Simulation summary

BaSrIn (No. 62) by r²SCAN -> R(450 nm) 39 %, R(550 nm) 53 %, R(633 nm) 56 %, R(650 nm) 57 %
VW$_2$Mo$_3$ (No. 65) by r²SCAN -> R(450 nm) 58 %, R(550 nm) 56 %, R(633 nm) 59 %, R(650 nm) 60 %
Au$_3$AlSn (No. 12) by r²SCAN -> R(450 nm) 66 %, R(550 nm) 73 %, R(633 nm) 75 %, R(650 nm) 76 %
MoPt$_2$ (No. 63) by r²SCAN -> R(450 nm) 65 %, R(550 nm) 65 %, R(633 nm) 63 %, R(650 nm) 62 %
CoPt$_5$Cu$_4$ (No. 123) by r²SCAN -> R(450 nm) 56 %, R(550 nm) 64 %, R(633 nm) 68 %, R(650 nm) 69 %
HfZrSi (No. 69) by r²SCAN -> R(450 nm) 48 %, R(550 nm) 49 %, R(633 nm) 51 %, R(650 nm) 51 %
MgPd$_2$Al$_3$ (No. 191) by r²SCAN -> R(450 nm) 60 %, R(550 nm) 67 %, R(633 nm) 74 %, R(650 nm) 75 %
Pd$_3$Zn$_2$Si (No. 65) by r²SCAN -> R(450 nm) 33 %, R(550 nm) 54 %, R(633 nm) 74 %, R(650 nm) 77 %
Ti$_6$IrAu (No. 200) by r²SCAN -> R(450 nm) 48 %, R(550 nm) 60 %, R(633 nm) 65 %, R(650 nm) 66 %
SrPd2Sb2 (P4/nmm) by r²SCAN -> R(450 nm) 21 %, R(550 nm) 52 %, R(633 nm) 62 %, R(650 nm) 63 %
A-site-ordered perovskite CaCu$_3$Ru$_4$O$_{12}$ by r²SCAN -> reflectance R(λ$_{dip}$) 23 %
Ca$_3$Mg$_7$Sn$_4$ (No. 12) by r²SCAN -> R(450 nm) 60 %, R(550 nm) 55 %, R(633 nm) 55 %, R(650 nm) 55 %
La6InAl (P4/mmm) by r²SCAN -> R(450 nm) 65 %, R(550 nm) 68 %, R(633 nm) 69 %, R(650 nm) 68 %
LaPd8Ga4 (I4/mmm) by r²SCAN -> R(450 nm) 54 %, R(550 nm) 54 %, R(633 nm) 58 %, R(650 nm) 58 %
Nb$_5$RuIr$_4$ (No. 123) by r²SCAN -> R(450 nm) 62 %, R(550 nm) 59 %, R(633 nm) 53 %, R(650 nm) 51 %
Sr$_3$Ag$_4$In$_4$ (No. 71) by r²SCAN -> R(450 nm) 50 %, R(550 nm) 69 %, R(633 nm) 76 %, R(650 nm) 77 %
Y$_3$Au$_2$Al$_3$ (No. 189) by r²SCAN -> R(450 nm) 49 %, R(550 nm) 58 %, R(633 nm) 66 %, R(650 nm) 68 %
Ca3Zn2Si2 (C2/m) by r²SCAN -> R(450 nm) 48 %, R(550 nm) 50 %, R(633 nm) 48 %, R(650 nm) 47 %
Sr$_3$Ga$_4$Ge$_2$ (No. 12) by r²SCAN -> R(450 nm) 44 %, R(550 nm) 46 %, R(633 nm) 42 %, R(650 nm) 40 %
Ba2CuGa3Al4 (P-4m2) by r²SCAN -> R(450 nm) 58 %, R(550 nm) 56 %, R(633 nm) 56 %, R(650 nm) 56 %
InTi$_3$N$_2$ (No. 194) by r²SCAN -> R(450 nm) 56 %, R(550 nm) 55 %, R(633 nm) 61 %, R(650 nm) 61 %
FeRh2Cu2 (R-3m) by r²SCAN -> R(450 nm) 63 %, R(550 nm) 62 %, R(633 nm) 60 %, R(650 nm) 60 %
MgIr$_3$Al$_2$ (No. 65) by r²SCAN -> R(450 nm) 44 %, R(550 nm) 45 %, R(633 nm) 45 %, R(650 nm) 45 %
TaRh$_2$ (No. 62) by r²SCAN -> R(450 nm) 52 %, R(550 nm) 51 %, R(633 nm) 52 %, R(650 nm) 52 %
CoS (No. 129) by r2SCAN+rVV10 -> R(450 nm) 43 %, R(550 nm) 48 %, R(633 nm) 42 %, R(650 nm) 41 %
TiTaNb$_3$ (No. 12) by r²SCAN -> R(450 nm) 52 %, R(550 nm) 50 %, R(633 nm) 55 %, R(650 nm) 58 %
Sc$_3$Pd$_4$Sn (No. 123) by r²SCAN -> R(450 nm) 33 %, R(550 nm) 41 %, R(633 nm) 53 %, R(650 nm) 56 %
Hf2Zn (I4/mmm) by r²SCAN -> R(450 nm) 56 %, R(550 nm) 53 %, R(633 nm) 50 %, R(650 nm) 50 %
SrMgAu$_2$ (No. 166) by r²SCAN -> R(450 nm) 58 %, R(550 nm) 57 %, R(633 nm) 67 %, R(650 nm) 68 %
NiCu$_5$ (No. 8) by r²SCAN -> R(450 nm) 60 %, R(550 nm) 65 %, R(633 nm) 69 %, R(650 nm) 69 %
NbCrPt2 (P4/mmm) by r²SCAN -> R(450 nm) 57 %, R(550 nm) 58 %, R(633 nm) 56 %, R(650 nm) 55 %
ZrCo$_4$Ag (No. 216) by r²SCAN -> R(450 nm) 56 %, R(550 nm) 56 %, R(633 nm) 60 %, R(650 nm) 61 %